{"compound": "NaMn2F5", "space_group": "P-1", "system": "transition: Curie", "method": "r2SCAN fit to orders, Monte Carlo", "Curie temperature from exchange parameters fitted to energies of magnetic configurations [K]": 67}